| formula | symmetry | case | functional | result |
|---|---|---|---|---|
| Cd3PbS4 | #8 | under biaxial strain of +1% in the (100) plane | r2SCAN meta-GGA | lowest optical phonon frequency at Γ (imaginary shown as negative) 32.40 cm⁻¹ |
| Sn6Te5S | C2/m | - | HSE06 hybrid DFT | computed fundamental gap including spin–orbit effects 0.00 eV |